DFT results

Formula & Symmetry & Functional & Remark & Formation enthalpy [eV per atom] & measured \\
\hline
Y3P2S & Immm & DFT (r2SCAN) & - & -2.08 & - \\
Zr3MnIr2 & P4/mmm & DFT (r2SCAN) & - & -0.62 & - \\
Fe$_{2}$La$_{3}$N$_{6}$ & I4/mmm & PET-OMat-S (machine-learned potential) & - & -0.83 & - \\
cubic CZr & - & DFT (r2SCAN) & - & -1.00 & formation enthalpy = -197 kJ/mol (fcc metal sublattice, 298 K) \\
PdBi2 & I4/mmm & r²SCAN+rVV10 & - & -0.17 & - \\
Bi$_{3}$InO$_{6}$ & R$\bar{3}$ & DFT (r2SCAN) & - & -1.37 & - \\
As4S3 & P21/m & r²SCAN+rVV10 & - & -0.12 & - \\
Ga$_{2}$O$_{3}$Si & P2$_{1}$ & DFT (r2SCAN) & - & -2.03 & - \\
FO$_{4}$SeY & C2/m & DFT (r2SCAN) & - & -2.25 & - \\
AgAuCl$_{4}$ & C2/m & PBEsol+D3(BJ) & doubtful: it includes the strain energy of another functional's geometry & -0.37 & - \\
Ge$_{4}$La$_{3}$Pd$_{2}$ & C2/m & DFT (r2SCAN) & - & -0.99 & - \\
HfO$_{6}$Sr$_{2}$Zr & P2$_{1}$/c & MS1 & doubtful: it includes the strain energy of another functional's geometry & -3.49 & - \\
Ag$_{4}$Ge$_{3}$InSr$_{2}$ & P$\bar{4}$m2 & DFT (r2SCAN) & - & -0.30 & - \\
Hf$_{2}$Pd$_{3}$Rh$_{3}$ & Pmmm & DFT (r2SCAN) & - & -0.79 & - \\
LiYPo2 & R-3m & PET-MAD-S 1.6 (machine-learned potential) & - & -1.23 & - \\
Ga2AlTe3 & C2/m & r²SCAN+rVV10 & - & -0.42 & - \\
RuY & Pm$\bar{3}$m & DFT (r2SCAN) & - & -0.31 & - \\
Al$_{3}$Ca$_{2}$Ga$_{4}$Mg & P$\bar{4}$m2 & DFT (r2SCAN) & - & -0.38 & - \\
CInTiV & P6$_{3}$mc & r²SCAN+rVV10 & - & -0.65 & - \\
AlAsO$_{4}$ & Cmmm & DFT (PBEsol) & - & -2.05 & AlAsO4 (P3121): formation enthalpy = -1431.1 kJ/mol (298.15 K) \\
stibnite Sb2S3 & Pnma & BEEF-vdW, with its ensemble's spread & - & -0.28 & formation enthalpy = -141.8 kJ/mol, or -0.2939 eV/atom (298 K) \\
(AsF3)(BF3) & P21 & r²SCAN+rVV10 & - & -2.65 & - \\
FeNb$_{4}$Se$_{20}$V$_{3}$ & Pm & r²SCAN+rVV10 & - & -0.77 & - \\
AsBi$_{2}$SbSc$_{4}$ & P2/m & hybrid DFT (HSE06) & - & -1.09 & - \\